compound	symmetry	theory	remark	polycrystalline Poisson's ratio ν (Hill average)	isotropic aggregate VP [km/s]	shear sound speed (polycrystalline) [km/s]	θD from the mean sound velocity [K]
AlMn4W	F-43m	HSE06	doubtful	0.234	4.813	2.835	370.1